Within r2SCAN+U, K2Ni(H2P2O7)2·2H2O (space group P-1) is found to have a hole mass (at 15° from [011]) of 6.7 m_e and a hole mass (at 13° from [01−1]) of 9.0 m_e.